Simulation summary

WS2 (0001)/NaBr (110), lattice match 2 was studied in r2SCAN+rVV10, where its work of separation equals 0.214 J/m², its shortest distance across equals 3.29 Å and its interface dipole equals -0.116 eV.
HgBr2 [P3m1] was studied in r²SCAN (remark: doubtful: it includes the strain energy of another functional's geometry), where its formation energy equals -0.64 eV per atom. As measured, HgBr2 (Cmc21) has a formation enthalpy of -41 kcal/mol, or -0.593 eV/atom.
Within r2SCAN+rVV10 shifted to the HSE06 gap, Li2MgHgI6 [#146] is found to have a calculated onset above band gap of 0.12 eV, an onset of direct absorption at 10 per μm of 3.23 eV, a direct absorption at 589 nm of 0.00 per μm and an efficiency of an ideal solar cell 0.5 μm thick by direct absorption of 6.4 %.
a ZnSnP2 (110)/ZnSe (110) junction was studied in HSE (remark: not checked against measurements), where its valence offset (film less substrate) equals 0.58 eV and its conduction offset (film less substrate) equals -0.04 eV.
Within PET-MAD-S 1.6+D3(BJ) (machine-learned potential), VRhSn [F-43m] (on the lattice of TaRhSn) is found to have a lowest optical phonon at the zone centre (negative if imaginary) of 171.0 cm⁻¹.
Within r²SCAN, Tl3InF6 [#225] (remark: has imaginary modes; without LO-TO splitting) is found to have a highest zone-center phonon frequency of 515 cm⁻¹.
CaLa2Au6 [#191] was studied in r²SCAN, where its bulk modulus equals 77 GPa.
CaAu4Si2 [Cmmm] was studied in r²SCAN, where its nearest neighbours (Si–Si) equals 2.37 Å, its nearest neighbours (Au–Si) equals 2.47 Å and its nearest neighbours (Ca–Au) equals 3.17 Å.
Within GGA-PBEsol, Ca2CoO3 [P-3m1] (on the lattice of Ca2MnO3) is found to have a lowest optical phonon at the zone centre (negative if imaginary) of 113.1 cm⁻¹.
Within r2SCAN+rVV10, Al0.62P0.25Na0.13O1.62 glass (remark: a learned potential made the glass) is found to have a harmonic heat capacity (500 K) of 0.996 J/(g K) and a harmonic heat capacity (600 K) of 1.05 J/(g K).
Within r²SCAN, KNi2Sb2P2 [#71] is found to have a lattice constant a of 6.297 Å, a lattice constant b of 6.876 Å, a lattice constant c of 7.218 Å, a density of 4.909 g/cm³, a mean distance to the nearest neighbour of 2.462 Å and a shortest distance from Sb to its first shell of neighbours of 2.508 Å.
Within r2SCAN+rVV10, BaCaIr2Si2 [#99] is found to have a plasma frequency of 2.90 eV, a rms Fermi velocity of 3.96 ×10⁵ m/s, a resistivity times mean free path of 25.1 ×10⁻¹⁶ Ω m², a lowest plasma frequency of 2.86 eV, a highest plasma frequency of 2.98 eV and a resistivity times mean free path along best axis of 24.2 ×10⁻¹⁶ Ω m².
Within HSE12s, SrIrZn2 [#160] ((0001)-plane biaxial strain: -3%) is found to have a lowest optical phonon at the zone centre (negative if imaginary) of 67.51 cm⁻¹.
Ir4Bi3Sb2S3 [R3] was studied in r2SCAN+rVV10, where its volume equals 20.2 Å³ per atom.
Ca3Ni7Sn2 [#166] was studied in r²SCAN, where its absorption of a small sphere in water (400 to 700 nm) equals 23 μm²/μm³ and its absorption of a small sphere in water (700 to 1350 nm) equals 5.1 μm²/μm³.
ZrIBr2 [#40] was studied in HSE06+D3(BJ) (remark: doubtful), where its calculated band gap equals 0.83 eV.